First-principles data

| compound | space group | system | method | remark | result |
|---|---|---|---|---|---|
| marcasite-type RuTe2 | Pnnm | electrons | HSE06 + SOC | - | Seebeck coefficient at 300 K (doping 1e+18 per cm³) -476 μV/K; Seebeck coefficient at 300 K (doping 1e+19 per cm³) -286 μV/K; Seebeck coefficient at 300 K (doping 1e+20 per cm³) -166 μV/K; Seebeck coefficient at 300 K (doping 1e+21 per cm³) -102 μV/K |
| Mg4NbRh5 | P4/mmm | - | r2SCAN meta-GGA | - | interband ε2 (3 eV) 12; interband ε2 (5 eV) 8.4 |
| Ti₄Sb₂N | I4/mmm, tetragonal | - | r2SCAN meta-GGA | - | nearest neighbours (Ti–N) 2.08 Å; nearest neighbours (Ti–Sb) 2.86 Å |
| beta-K2SO4-type Tl₂SeO₄ | - | - | revPBE | it relaxed far from the starting structure; from a calculation that gave no moduli | elastic constant C11 8.9 GPa; elastic constant C12 2.2 GPa; elastic constant C13 0.3 GPa; elastic constant C33 0.2 GPa; elastic constant C44 0.0 GPa; elastic constant C66 -1.9 GPa |